Calculated properties

## triclinic BiCuO(AsO4) (space group P-1)
r2SCAN+U results
convex hull distance ΔE_hull: 22 meV/atom
volumetric mass density: 6.48 g/cm3
formation energy with SOC: -1.270 eV/atom